| Compound | Space group | System | Theory | Remark | Result |
|---|---|---|---|---|---|
| CH₅FO₄PSc | #19 | - | r2SCAN+rVV10 | - | hull distance 32 meV per atom; energy of cohesion 4.87 eV atom⁻¹; crystallographic density Dx 2.29 g cm⁻³ |
| MgHg₃Se₄ | #215 | La dopant on a Hg site (LaHg) | r2SCAN+rVV10 with HSE06 band edges | - | transition level ε(+/0) measured from the VBM 0.76 eV; transition level ε(+/0) measured down from the CBM 0.00 eV |
| Nb₂MoIr | #123 | - | r2SCAN | - | Nb–Ir nearest-neighbor distance 2.77 Å; Nb–Mo nearest-neighbor distance 2.77 Å |
| Fe₅Ni₄ | #139 | - | PBEsol | - | ρa(300 K) 3.1 μΩ-cm; electrical resistivity along the c axis at 300 K 3.0 μΩ-cm |
| CdZnO2 | Pmn21 | electrons | r2SCAN+SOC | The undoped crystal's own electrons and holes change the coefficient by 10 μV/K or more up to 10¹⁸ per cm³ at 600 K and up to 10¹⁹ at 900 K, and the second set's often at heavier doping and lower temperature too. Those values hang on the gap, and on giving electrons and holes the same relaxation time. r2SCAN usually makes a gap too narrow. HSE06 gives these bands a gap of 1.47 eV | thermopower at 300 K for a doping level of 1e+18 cm⁻³ -205 μV/K; thermopower at 300 K for a doping level of 1e+19 cm⁻³ -74 μV/K; thermopower at 300 K for a doping level of 1e+20 cm⁻³ -26 μV/K |
| VPtSi | #194 | - | r2SCAN | - | theoretical fundamental gap including spin–orbit effects 0.00 eV |
| C₉H₁₃Cl₂N₃O₄PtS | #2 | - | r2SCAN+rVV10 | - | hull distance 392 meV per atom; energy of cohesion 4.41 eV atom⁻¹; crystallographic density Dx 2.36 g cm⁻³; formation enthalpy with spin-orbit coupling -0.249 eV atom⁻¹ |
| MgHgTe₂ | #31 | - | HSE06+SOC | - | ratio of electrical conductivity to relaxation time at 600 K without doping 4.9e-05 ×10¹⁸ per Ω m s; ratio of electrical conductivity to relaxation time at 900 K without doping 0.0037 ×10¹⁸ per Ω m s |
| V₄GeC₂As | #187 | (101̄1) surface plane, terminated by V over C | r2SCAN | - | work function φ 3.59 eV |
| orthorhombic indium(II) sulfide | - | (100) surface plane | r2SCAN+rVV10 | - | E_surf 0.65 J/m2 |
| Ba2CuUO6 | I4/mmm | - | r2SCAN shifted to the HSE06 gap | - | refractive index n (λ → ∞) 2.13; ion-clamped dielectric constant 4.53; index of refraction at 589 nm 2.20; birefringence in the long-wavelength limit 0.089; birefringence at a wavelength of 589 nm 0.120; Abbe number 21 |
| Ba₂Mg₃InGe₄ | #115 | - | r2SCAN | - | DOS at the Fermi level 0.15 per eV per atom |
| NbRhIrCu | #216 | - | r2SCAN | - | Nb-4d N(EF) per eV per Nb atom 0.19; Rh-4d N(EF) per eV per Rh atom 0.22; Ir-5d N(EF) per eV per Ir atom 0.19; Cu-3d N(EF) per eV per Cu atom 0.027 |
| YAuGe | P63mc | - | r2SCAN | - | L* value 84; a* value -4; CIELAB yellow-blue coordinate b* 5; chroma C* 6 |
| I4/mmm Sr2ZnN2(001) on Fm-3m SrS(100) | - | - | r2SCAN+rVV10 with HSE06 band edges | - | barrier height for holes going from Sr₂ZnN₂ to SrS 2.35 eV; barrier height for electrons going from SrS to Sr₂ZnN₂ 0.55 eV |
| BaIn₂ | #74 | - | HSE06+SOC | - | intrinsic carrier concentration ni at T = 300 K 3.4e+20 cm^-3; intrinsic carrier concentration ni at T = 600 K 3.8e+20 cm^-3; intrinsic carrier concentration ni at T = 900 K 4.4e+20 cm^-3 |
| W₆PCl₁₇ | #5 | - | r2SCAN+U+rVV10 and PBEsol+U | - | maximum thickness-shear-mode (TSM) coupling coefficient k² 1.4 %; maximum e31,f 0.06 C/m2; maximum piezoelectric energy-harvesting figure of merit (FOM) 0.05 GPa |
| HfTiNi2Si2 | R3m | -0.5% biaxial strain in the (0001) plane | HSE06 | - | theoretical lowest direct band-gap energy E_dir 1.533 eV; orientationally averaged effective hole mass (harmonic average) 0.688 m0; strain energy Es 1.075 meV per atom; mean in-plane stress (negative in compression) -1.777 GPa |
| Ca₂RhSn₈ | #123 | - | r2SCAN | - | volume-normalized absorption cross section of a small nanosphere in water (400–700 nm) 12 μm²/μm³; volume-normalized absorption cross section of a small nanosphere in water (700–1350 nm) 2.4 μm²/μm³ |
| CuBe₂AlS₄ | #82 | temperature: 300, grain: 20 | r2SCAN | - | r2SCAN BTE lattice thermal conductivity along c at 300 K 15.63 W m-1 K-1 |
| K₅VI₈ | #65 | - | r2SCAN+U+rVV10 | - | hull distance 50 meV per atom; crystallographic density Dx 3.24 g cm⁻³; formation enthalpy with spin-orbit coupling -1.314 eV atom⁻¹ |
| SrP₂ | #14 | - | HSE06+SOC | - | S (undoped, τ ∝ 1/DOS, 900 K) -532 μV/K |
| YMnO3 | P63cm | - | r2SCAN+rVV10 | - | E_f -3.09 eV atom⁻¹ |
| La₄NiO₈ | #65 | free carriers (electrons) | r2SCAN+U+SOC | The undoped crystal's own electrons and holes change the coefficient by 10 μV/K or more up to 10¹⁹ per cm³ at 900 K, and the second set's often at heavier doping and lower temperature too. Those values hang on the gap, and on giving electrons and holes the same relaxation time. HSE06 gives these bands a gap of 2.18 eV | largest ratio of power factor to scattering time at 300 K 8.9 ×10¹⁰ W/(m K² s); largest ratio of power factor to scattering time at 600 K 12 ×10¹⁰ W/(m K² s); largest ratio of power factor to scattering time at 900 K 11 ×10¹⁰ W/(m K² s) |
| Mn₃WO₆ | #146 | - | r2SCAN+U | - | second-order elastic constant C15 -4.7 GPa |
| MgV₂I₆ | #12 | - | r2SCAN+U+rVV10 | - | hull distance 0.0 meV per atom; crystallographic density Dx 4.92 g cm⁻³; formation enthalpy with spin-orbit coupling -0.905 eV atom⁻¹ |
| SrSbF | #11 | - | r2SCAN+rVV10 | - | E_f -2.48 eV atom⁻¹ |
| Hf₂MoIn | #123 | - | r2SCAN | - | cell volume per atom 20.0 Å3/atom |
| HfVRhAl | #216 | - | r2SCAN shifted to the HSE06 gap | - | refractive index n (λ → ∞) 4.24; ion-clamped dielectric constant 18.0; index of refraction at 589 nm 5.49; direct absorption onset at α = 1 μm⁻¹ 1.40 eV; theoretical excess of the optical onset over the energy gap 0.21 eV; direct absorption onset at α = 10 μm⁻¹ 2.12 eV |
| huntite-type YSc₃(BO₃)₄ | - | - | r2SCAN shifted to the HSE06 gap | - | refractive index n (λ → ∞) 1.78; ion-clamped dielectric constant 3.18; index of refraction at 589 nm 1.81; birefringence in the long-wavelength limit 0.057; birefringence at a wavelength of 589 nm 0.060; Abbe number 55 |
| MgTa₂Ru₃ | #123 | - | r2SCAN | - | unsigned quadrupole coupling constant (QCC) of Ta 633 MHz; position of the highest-frequency peak in the tantalum NQR spectrum 136 MHz |
| Cd₄SnTe₅ | #139 | cell parameters taken from Ca₄SnTe₅ | MACE-MPA-0 (machine-learned potential) | - | lowest zone-centre optic mode frequency (negative when imaginary) -50.29 cm⁻¹ |